Simulation summary

With r²SCAN+rVV10, we obtain for Ga₂HfCl₄F₂ (C2/m) an electron effective mass along the b axis of 0.99 m_e, a m_e* at 4° from a of 2.2 m_e and an effective electron mass at 4° to the ab-plane normal of 6.1 m_e.